Computed values

When tetragonal lead hafnium oxide (space group P4mm, tetragonal) is calculated with PBEsol, the unit cell volume (5 atoms) is 70.05 Å³.
We ran PBEsol on monoclinic InGa3P3As (space group Cm, monoclinic) and found that its unit cell volume is 351.1 Å³, its number of formula units Z is 2 and its volume per atom is 21.94 Å³.
We ran r2SCAN+rVV10 on rhombohedral GeSbAsSe4 (space group R3m, rhombohedral) and found that its unit cell volume (hexagonal axes, 21 atoms) is 506.1 Å³ and its volume per atom is 24.10 Å³.
When triclinic Mg2Ag4Si2Se5S3 (space group P1, triclinic) is calculated with r2SCAN, the unit cell volume is 379.1 Å³ and the number of formula units Z is 1.